Simulation summary

Within r²SCAN+rVV10, PbAlF7 (#67) is found to have a net magnetic moment of 0.00 μB per formula unit. Within DFT (PBE), CoPt2Ni (#47) is found to have a net magnetic moment of 3.23 μB per formula unit. Within DFT (r2SCAN), PuTaN3 (Pnma) is found to have a net magnetic moment of 0.00 μB per formula unit. Within DFT (r2SCAN), Mn5Si3B (#189) is found to have a net magnetic moment of 12.5 μB per formula unit. Within r²SCAN+D3(BJ), YTiInGa (#216) (remark: not the ground state) is found to have a net magnetic moment of 1.81 μB per formula unit. Zn2(NH2)N (C2) was studied in DFT (r2SCAN), where its net magnetic moment equals 0.00 μB per formula unit. Within SCAN+rVV10, PdFe4Pt2 (#8) (remark: another spin order may be lower) is found to have a net magnetic moment of 13.05 μB per formula unit. FeCrCl2F4 (P42nm) was studied in r²SCAN+U, where its net magnetic moment equals 2.0 μB per formula unit. orthorhombic beryllium silicon nitride was studied in r²SCAN+rVV10, where its net magnetic moment equals 0.00 μB per formula unit. Within DFT (LDA), TiMoCo8Al2 (#156) (remark: another spin order may be lower) is found to have a net magnetic moment of 2.10 μB per formula unit. α-manganese sulfate was studied in rVV10 (remark: in its own antiferromagnetic order), where its net magnetic moment equals 0.00 μB per formula unit. ZnMnO2F2 (#65) was studied in DFT (LDA) (remark: another spin order may be lower), where its net magnetic moment equals 3.00 μB per formula unit. Within DFT (r2SCAN), CaVF7 (#11) is found to have a net magnetic moment of 0.00 μB per formula unit. Ba2SrC6F5 (#187) was studied in DFT (r2SCAN), where its net magnetic moment equals 0.00 μB per formula unit. Within DFT (r2SCAN), Ta5WRu4 (#123) is found to have a net magnetic moment of 1.37 μB per formula unit. Ba3PtVO6 (#167) was studied in DFT (r2SCAN), where its net magnetic moment equals 0.00 μB per formula unit.